Calculated properties

1. CuI(10-10) [P63mc]/Te2SO7(010) [Pmn21] heterointerface: r²SCAN+rVV10 with HSE06 band edges valence band lineup (CuI measured from Te2SO7) 3.88 eV, conduction band lineup (CuI measured from Te2SO7) 1.65 eV
2. W3MoO12 in I4mm, +1.2% uniaxial strain along [100]: evGW0@r²SCAN lowest photon energy hν with α ≥ 10 μm⁻¹ 2.329 eV, 589 nm reflectivity 24.40 %, RI at 589 nm 2.950, RI at 193 nm 1.196, absorption index k at 193 nm 1.290
3. W2N3 (ditungsten trinitride) in No. 194: r²SCAN+rVV10 Fermi-level DOS projected onto W 5d orbitals (per eV per W atom) 0.40, Fermi-level DOS projected onto N 2p orbitals (per eV per N atom) 0.31
4. delta′-LiAl3: r²SCAN compression modulus 70 GPa
5. Ba2Au4ZnIn3 in No. 115: r²SCAN N(EF) with SOC 0.60 per eV per atom
6. Co3InSn2 in No. 99: SCAN+rVV10 magnetization M 0.78 Bohr magnetons per atom
7. HfTa3Mo4 in No. 123: r²SCAN formation enthalpy -0.13 eV/atom
8. ScCu5In7 in Imm2: r²SCAN CIELAB lightness L* 88, colour parameter a* -1, b* 0.00, chroma C* 1
9. Rb3Zn2VF9 in No. 164: r²SCAN+U magnetization M 0.20 Bohr magnetons per atom
10. fcc iridium, +1.6% biaxial strain parallel to (111): r²SCAN ρλ perpendicular to the c-axis 3.720 10⁻¹⁶ Ω m², bulk resistivity × MFP, c direction 3.914 10⁻¹⁶ Ω m², strain-induced change in total energy 17.43 meV per atom, average of the two in-plane principal stresses (tension taken as positive) 11.84 GPa
11. Ca3Ga3Ge2 in No. 63: r²SCAN CIELAB lightness L* 76, colour parameter a* -1, b* -1, chroma C* 2
12. OsOF3 in No. 19: HSE06 theoretical bandgap energy 2.15 eV
13. Zn2PI in I-42d: r²SCAN compression modulus 44 GPa
14. SrNi2In in R3m: r²SCAN ρλ product along the least favorable axis 37.6 ×10⁻¹⁶ Ω m², spin polarization of the current 66 %
15. ordered Sr2Al0.5Ga1.5O5 in No. 42: PBEsol lowest Γ-point phonon frequency excluding acoustic modes (imaginary reported as negative) 74.12 cm^-1, mean electronic dielectric constant ε∞ 3.956, long-wavelength refractive index n∞ averaged over polarisation directions 1.989
16. Tl2MgSnSe4 in I-42m: r²SCAN+rVV10 cell volume per atom 27.5 Å3/atom
17. Hf3NbCo8 in No. 160: r²SCAN compression modulus 190 GPa
18. CuC10N2H6I4Br2 in No. 2: r²SCAN+rVV10 theoretical bandgap energy 1.14 eV
19. TbNi2P2 in No. 139: r²SCAN compression modulus 158 GPa
20. Ce5C2Cl9 in No. 2: r²SCAN+U nearest-neighbour C–C distance 1.47 Å, closest Ce–C contact distance 2.32 Å, closest Ce–Cl contact distance 2.83 Å
21. SrCuScSe2S in No. 63, V_Sr, in the growth regime where the defect forms most readily: r²SCAN with HSE06 band edges (remark: further charges may be stable) formation energy (charge -1, Fermi level at VBM) 1.39 eV, formation energy (charge -2, Fermi level at VBM) 1.54 eV
22. Zr2ZnO in No. 63: MACE-MPA-0 (machine-learned potential) formation enthalpy -1.41 eV/atom
23. hexagonal La2O3 in P-3m1, F on O's site, site 1a at 0 0 0, in the growth that favours it most: r²SCAN with HSE06 band edges (remark: further charges may be stable) energy of defect formation with the Fermi level at the gap centre -1.39 eV
24. BaAl2Si2 in Pnma, electrons: HSE06+SOC thermoelectric power (TEP) at 300 K with doping of 1e+18 per cubic centimetre 8 μV/K, thermoelectric power (TEP) at 300 K with doping of 1e+19 per cubic centimetre 4 μV/K, thermoelectric power (TEP) at 300 K with doping of 1e+20 per cubic centimetre -32 μV/K, thermoelectric power (TEP) at 300 K with doping of 1e+21 per cubic centimetre -14 μV/K
25. BaMg4Ge3 in P4/mmm: r²SCAN absorption cross section per particle volume (C_abs/V) for a small sphere immersed in water, 400 to 700 nm 7.7 μm²/μm³, absorption cross section per particle volume (C_abs/V) for a small sphere immersed in water, 700 to 1350 nm 1.6 μm²/μm³
26. SrCo2V2O8 in I41cd: r²SCAN+U cell volume per atom 12.2 Å3/atom
27. InN (indium(III) nitride) in No. 216: HSE06+SOC undoped electrical conductivity over relaxation time at 300 K 0.00026 ×10¹⁸ per Ω m s, undoped electrical conductivity over relaxation time at 600 K 0.068 ×10¹⁸ per Ω m s, undoped electrical conductivity over relaxation time at 900 K 0.49 ×10¹⁸ per Ω m s
28. PuCm2O6 in No. 164: r²SCAN magnitude of the spin contribution to the plutonium magnetic moment in the presence of SOC 2.79 μB, absolute local spin moment on curium including SOC 5.90 μB, total spin magnetic moment with spin-orbit coupling 15.53 μB per formula unit
29. La2MgGeO6 in No. 148, V_Ge: HSE06 (2-/4-) CTL above the VBM 1.81 eV, (2-/4-) CTL below the CBM 4.19 eV
30. KPb(CO3)2 in No. 15: r²SCAN potassium electric field gradient (Vzz) 1.31 ×10²¹ V/m², potassium electric field gradient (EFG) asymmetry parameter 0.72, K NQCC (absolute value) 1.91 MHz, highest NQR transition frequency for K 1.04 MHz, lead electric field gradient (Vzz) 11.1 ×10²¹ V/m², lead electric field gradient (EFG) asymmetry parameter 0.35
31. MgRh2Bi4 (10-11) surface in No. 166, 7.7 Å slab: HSE06 density of electronic states g(E) within roughly 0.2 eV on either side of the Fermi level 0.476 states/eV per atom
32. Ni2GeO4 (nickel orthogermanate) in No. 227: r²SCAN+U Ge NQCC (absolute value) 0.327 MHz, highest NQR transition frequency for Ge 0.055 MHz, oxygen electric field gradient (Vzz) 10.5 ×10²¹ V/m², oxygen electric field gradient (EFG) asymmetry parameter 0.00, O NQCC (absolute value) 6.50 MHz, highest NQR transition frequency for O 1.95 MHz